{"compound": "trigonal HfNb2Te4Se2", "space_group": "P3m1, #156", "method": "r2SCAN+rVV10", "calculated band gap in the presence of spin-orbit coupling [eV]": 0.00}
{"compound": "cubic Mg6CoO8", "space_group": "Fm-3m, #225", "method": "r2SCAN+U", "⟨V_Bader⟩(Mg) [Å^3]": 4.5, "⟨V_Bader⟩(Co) [Å^3]": 6.6, "⟨V_Bader⟩(O) [Å^3]": 13.9}
{"compound": "monoclinic Zn2ZrF8 (001)", "space_group": "C2/m, #12", "system": "thickness t = 4.3 Å", "method": "r2SCAN", "surface energy [J/m²]": 0.25}
{"compound": "SrMgIn2", "space_group": "Pnma", "method": "r2SCAN", "real part of the dielectric constant at a wavelength of 633 nm": -8.3, "dielectric loss factor ε″ at 633 nm wavelength": 35}